Calculated properties

When Hg3 Se1 Te3 Zn1 in Pmm2, No. 25 is calculated with PET-MAD-S 1.6 (machine-learned potential), the volume of the conventional unit cell is 257.5 Å³ and the number of formula units Z is 1. When Cd1 Co1 Fe1 in P63/mmc, No. 194 is calculated with r²SCAN, the unit-cell volume is 86.34 Å³ and the number of atoms in the cell is 6. We ran GFN1-xTB (tight binding) on Nb1 Se2 in P63/mmc, No. 194 and found that its unit cell volume is 208.3 Å³ and its number of formula units Z is 4. When Ag1 Ir1 Nb1 Pt1 in Pmmm, No. 47 is calculated with vdW-DF3-opt2, the unit cell volume (4 atoms) is 63.20 Å³ and the volume per atom is 15.80 Å³. We ran r²SCAN on As2 Ni6 Zn5 in R-3m, No. 166 and found that its unit cell volume (hexagonal axes) is 495.3 Å³ and its number of atoms in the cell is 39. We ran r²SCAN on SrGaSnH in P3m1 and found that its cell volume V is 88.44 Å³ and its number of atoms in the cell is 4. When Bi2 Cs2 Pd3 in C2/m, No. 12 is calculated with r2SCAN+rVV10, the unit cell volume is 433.6 Å³ and the number of atoms in the cell is 14. We ran r²SCAN on Cu1 In1 Se4 Sn1 in Imma, No. 74 and found that its volume of the conventional unit cell is 678.1 Å³, its number of atoms in the cell is 28 and its volume per atom is 24.22 Å³.